Calculated properties

Within r²SCAN, AlY glass (atomic ratio Al:Y = 90:10) (remark: a learned potential made the glass; some cells are partly ordered) is found to have a Kubo-Greenwood resistivity at 300 K of 55.9 μΩ cm.
Zr–Cu–Ti glass (39 at.% Zr, 33 at.% Cu and 28 at.% Ti) was studied in r²SCAN (remark: a learned potential made the glass; some cells are partly ordered), where its Kubo-Greenwood resistivity at 300 K equals 168 μΩ cm.